Simulation summary

When SrMgHfTiO₆ in Pmmm, No. 47 is calculated with GGA-PBE, the volume of the unit cell (Z = 1) is 127.8 Å³ and the volume per atom is 12.78 Å³. When Sc₂ZrO in Cmmm, No. 65 is calculated with mBEEF, the cell volume V (8 atoms) is 142.2 Å³ and the volume per atom is 17.78 Å³. When UO2(SeO3) in P21/m is calculated with r²SCAN+rVV10, the conventional cell volume (14 atoms) is 207.2 Å³. When MgTiPtCu in F-43m, No. 216 is calculated with HSE, the unit cell volume is 241.1 Å³ and the number of formula units Z is 4.